[r2SCAN meta-GGA] MgMn5Se6 (No. 12): effective mass of electrons = 0.99 m_0
[r2SCAN meta-GGA] AlNiTi (No. 63): max. atomic moment = 0.76 μB, saturation magnetization = 0.30 T, unsigned degree of spin polarisation at EF = 22 %, magnetic energy difference ΔE = E_other − EFM (lowest-energy other order) = 13 meV per magnetic atom
[r2SCAN meta-GGA] AgAlCaGa2 (No. 119): reflectivity (450 nm) = 55 %, reflectivity (550 nm) = 51 %, reflectivity (633 nm) = 50 %, reflectivity (650 nm) = 49 %
[r2SCAN with HSE06 band edges] Ag2AsCuO4 (No. 1), O self-interstitial (O_i), in the growth limit that most favours this defect (remark: further charges may be stable): E_f(q = -1, EF = E_VBM) = 1.70 eV